First-principles data

Formula	Symmetry	Functional	Remark	Mixing energy relative to Ga2Se5 and Ga2S5 in the C2/m structure [meV/atom]
Ga2Se2S3	C2/m, #12	rVV10	doubtful: the cell and its end members may not have kept one structure	-4.648